{"compound": "Sc2CaS4", "space_group": "#63", "method": "DFT-HSE06", "calculated bandgap [eV]": 1.76}
{"compound": "ordered MgTe0.2Se0.8", "space_group": "#119", "method": "DFT-HSE06", "calculated bandgap [eV]": 2.81}
{"compound": "ordered Mg0.25Cd0.75S", "space_group": "#215", "method": "DD-RSH-CAM with spin-orbit coupling", "calculated bandgap [eV]": 3.36}
{"compound": "AlTe", "space_group": "#164", "method": "DFT-HSE06", "calculated bandgap [eV]": 1.51}